First-principles data

1. 2H-CsNiF3: r²SCAN+U volume of the unit cell (Z = 2) 175.9 Å³
2. Cr3Si-type V3As: MS1 volume of the unit cell 104.1 Å³, number of formula units Z 2
3. α-quartz SiO2 [P3_221]: SCAN+rVV10 volume of the unit cell 110.8 Å³, number of formula units Z 3, volume per atom 12.31 Å³
4. NaLiO [Cmce]: r²SCAN+U volume of the unit cell 281.0 Å³, number of atoms in the cell 24, volume per atom 11.71 Å³
5. ordered GaP0.25As0.5Sb0.25 [P-42m]: SCAN+rVV10 volume of the unit cell 186.3 Å³, number of atoms in the cell 8
6. ZnI2Cl [C2]: r²SCANh volume of the unit cell 609.4 Å³, number of atoms in the cell 16, volume per atom 38.09 Å³
7. CaPd2As2 [I4/mmm]: r2SCAN volume of the unit cell 189.7 Å³, number of formula units Z 2, volume per atom 18.97 Å³
8. TiV [P2_1/m]: PBEsol volume of the unit cell (4 atoms) 58.77 Å³
9. BaFe2S3 [Cmcm]: MACE-MPA-0 (machine-learned potential) volume of the unit cell 490.7 Å³, number of formula units Z 4
10. GdTe3 [Cmcm]: r²SCAN+rVV10 volume of the unit cell 484.8 Å³, number of atoms in the cell 16, volume per atom 30.30 Å³
11. MgCdSSe [R3m]: r2SCAN volume of the unit cell (hexagonal axes) 308.6 Å³, number of formula units Z 3
12. MgYInCu [F-43m]: LAK volume of the unit cell (Z = 4) 353.0 Å³
13. Au3VSSe3 [R3m]: optB88-vdW volume of the unit cell (hexagonal axes) 639.7 Å³, number of formula units Z 3
14. KDy2CuO4 [P6_3/mmc]: r²SCAN+U volume of the unit cell 250.4 Å³, number of atoms in the cell 16, volume per atom 15.65 Å³
15. Sr2ScTaO6 [P4/mmm]: PBEsol volume of the unit cell (10 atoms) 132.1 Å³
16. Bi4O4TeS [Cmmm]: LDA volume of the unit cell 366.4 Å³, number of atoms in the cell 20
17. TiInSeS [R3m]: PBEsol volume of the unit cell (hexagonal axes) 246.9 Å³, number of formula units Z 3
18. Ti2ZnAl3 [Cmmm]: r2SCAN volume of the unit cell (12 atoms) 185.5 Å³, volume per atom 15.46 Å³
19. IrBr3 [C2/m]: PBE+D3(BJ) volume of the unit cell (Z = 4) 420.4 Å³, volume per atom 26.27 Å³
20. ScIrBi [I4mm]: r²SCAN+rVV10 volume of the unit cell 660.0 Å³, number of atoms in the cell 30, volume per atom 22.00 Å³
21. WPt [Pmma]: r2SCAN volume of the unit cell 61.00 Å³, number of formula units Z 2
22. BaCdC4 [Fmmm]: PBEsol volume of the unit cell (48 atoms) 826.1 Å³
23. TiAlN [I-4m2]: PBEsol volume of the unit cell 140.1 Å³, number of atoms in the cell 12, volume per atom 11.68 Å³
24. Zn2LaPtGa [I4mm]: PET-MAD-S 1.6 (machine-learned potential) volume of the unit cell (Z = 2) 194.3 Å³, volume per atom 19.43 Å³